crystal, space group, case, method, remark, result
LiNaRu2S6, "C2, no. 5", -, LDA, doubtful: it includes the strain energy of another functional's geometry, formation enthalpy -0.64 eV/atom
Al2Au3Ga, "P21/m, no. 11", -, r²SCAN, -, atomic volume 17.2 Å3/atom
F4Xe, "I4/m, no. 87", at 8 GPa, G0W0+BSE, -, binding energy E_b of the lowest-energy direct exciton 2.154 eV; lowest optically allowed excitonic transition energy 5.748 eV; n at 589 nm including e–h interaction 1.792
C2H6KO6P, "P21/c, no. 14", -, r2SCAN+rVV10, -, shortest H–O bond length 0.98 Å; shortest H–C bond length 1.09 Å; shortest C–O bond length 1.22 Å; shortest P–O bond length 1.50 Å; shortest K–O bond length 2.63 Å
AlO6Y3, "Cmc21, no. 36", substitutional Mg on the Al site, r2SCAN with HSE06 band edges, further charges may be stable, charge-state transition level (0/−) referenced to the VBM 1.10 eV; charge-state transition level (0/−) under the CBM 4.98 eV
AlO9Sr3Ti2, "P-3m1, no. 164", -, r²SCAN, -, elastic constant C11 332 GPa; elastic constant C12 107 GPa; elastic constant C13 102 GPa; elastic constant C33 337 GPa; elastic constant C44 108 GPa; elastic constant C14 6.5 GPa
Ge3La, "R-3m, no. 166", -, r²SCAN, -, bulk elastic modulus 70 GPa
In2SSe2, "C2/m, no. 12", -, r2SCAN+rVV10, -, root-mean-square displacement of In along one axis at 298 K 0.125 Å; root-mean-square displacement of Se along one axis at 298 K 0.120 Å; root-mean-square displacement of S along one axis at 298 K 0.124 Å
BaS4Tb2, "Pnma, no. 62", -, r2SCAN+rVV10, -, electron DOS effective mass 0.57 m₀; effective conduction band density of states (300 K) 1.1e+19 cm⁻³; energy separation between the two lowest conduction bands 0.28 eV; hole mass 1.0 m₀; effective hole mass for density of states calculations 1.4 m₀; effective density of states in the valence band at 300 K 4.1e+19 cm⁻³
LuOSi, "R-3m, no. 166", -, HSE06, doubtful, conduction-band effective mass 0.83 m₀
AgCuHgGeS4, I-4, "Tm on Hg's site, in the growth that favours it most", r2SCAN with HSE06 band edges, -, defect formation energy at mid-gap 0.80 eV
OTi12Zr6, "R-3m, no. 166", (02-21) facet, r²SCAN, -, γ_surf 1.96 J m-2
CsRbBr2, P-6m2, 3 + 3 superlattice, WC, -, atomic volume 43.3 Å3/atom
Br7SbTl4, "C2/m, no. 12", -, r2SCAN+rVV10, -, antimony electric field gradient (V_zz) 7.74 ×10²¹ V/m²; antimony electric field gradient (EFG) asymmetry parameter 0.67; abs(C_Q) for Sb 102 MHz; highest pure quadrupole resonance frequency of antimony 28.4 MHz
Ni3Sn4(100) deposited on Sr2Ge(001), -, -, r2SCAN+rVV10, -, smallest cross-interface atomic separation 2.36 Å
Ba2Cu2O5, "Pna21, no. 33", at 300 K, r²SCAN, -, ω at 50% κ_ph accumulation (100 nm grains) 44 cm^-1; ω at 90% κ_ph accumulation (100 nm grains) 158 cm^-1